First-principles data

Compound; Space group; Functional; Result
NbRu6Ga5; Cmmm, #65; r2SCAN meta-GGA; unit cell volume (Z = 2) 332.2 Å³
MgCoGe; P4/nmm, #129; DFT (PBE); "unit-cell volume 93.60 Å³; number of atoms in the cell 6"
MnCoRuZn; F-43m; r2SCAN meta-GGA; "unit cell volume 201.9 Å³; number of atoms in the cell 16"
Co2HfPt2; I4/mmm; DFT (PBEsol); "volume of the unit cell 151.3 Å³; number of formula units Z 2"
Ni20Ga3B6; Fm-3m, #225; r2SCAN meta-GGA; "unit cell volume 1125 Å³; number of formula units Z 4; volume per atom 9.700 Å³"
Sb2SeTe2; R3m, #160; PET-OMAD-S+D3(BJ) (machine-learned potential); cell volume (hexagonal axes, Z = 3) 417.7 Å³
Sb2GaP2As; I4mm, #107; DFT-LDA; "unit cell volume 255.9 Å³; number of atoms in the cell 12; volume per atom 21.33 Å³"
Ca4Bi2O; I4/mmm; LAK; "cell volume 383.5 Å³; number of formula units Z 2"
BaPd2CS; P4mm, #99; DFT (PBEsol); unit-cell volume (Z = 1) 89.17 Å³
Cs2Te2; Pbam, #55; r2SCAN meta-GGA; "unit-cell volume 367.5 Å³; number of formula units Z 2; volume per atom 45.94 Å³"
RbYTe2; P-3m1; SG4; "unit cell volume 145.6 Å³; number of formula units Z 1; volume per atom 36.40 Å³"
AlCu3; P-6m2, #187; PET-OMat-S (machine-learned potential); "cell volume 50.75 Å³; number of atoms in the cell 4"